DFT results

r2SCAN+rVV10 predicts that Ti3P2S8 (P-3m1) has a computed electronic band gap of 0.00 eV.